monoclinic ZnSiPAs (Cc) was studied in PBEsol+D3(BJ), where its conventional cell volume equals 311.1 Å³ and its number of atoms in the cell equals 16.
Heusler ZrNi₂Ga was studied in r²SCAN, where its conventional cell volume equals 222.9 Å³ and its number of formula units Z equals 4.
Within r²SCAN, GaAs2 (Pa-3) is found to have a conventional cell volume (12 atoms) of 245.9 Å³ and a volume per atom of 20.49 Å³.
Within HSE06, CsRbAg2Te2 (P-3m1) is found to have a conventional cell volume of 220.2 Å³ and a number of formula units Z of 1.